Simulation summary

We ran r²SCAN on Nb4SbS8 (P6_3/mmc) and found that its unit-cell volume (26 atoms) is 540.0 Å³ and its volume per atom is 20.77 Å³.
When InTaS3I (Cmc2_1) is calculated with r2SCAN+rVV10, the unit cell volume is 1336 Å³, the number of formula units Z is 8 and the volume per atom is 27.84 Å³.
When Sc2TaRu5Si2 (P4/mbm) is calculated with r²SCAN, the cell volume V is 305.0 Å³ and the number of atoms in the cell is 20.
When ZrTaS4 (P2/m) is calculated with r2SCAN+D4, the unit cell volume (Z = 1) is 127.6 Å³.
We ran HSE on PtPdAgZn (Pmmm) and found that its volume of the conventional unit cell (4 atoms) is 61.26 Å³.
When Ta2WSi6 (C222) is calculated with PET-OMAD-S (machine-learned potential), the unit cell volume (Z = 2) is 251.4 Å³ and the volume per atom is 13.97 Å³.
We ran GGA-PBEsol on Au5PS4Cl2 (Cm) and found that its unit-cell volume (Z = 2) is 530.1 Å³.
We ran MACE-MPA-0 (machine-learned potential) on In3N2Sb (Imm2) and found that its conventional cell volume is 247.3 Å³ and its number of atoms in the cell is 12.